DFT results

We ran hybrid DFT (HSE06) on monoclinic Rb2LiVCl6 in C2/m and found that its sizes of the largest moments within atomic spheres (V) is 1.76 μB.